Calculated properties

## Sm5Ir3 (space group P4/ncc), (201)-oriented surface
r2SCAN results
surface energy: 1.16 J/m²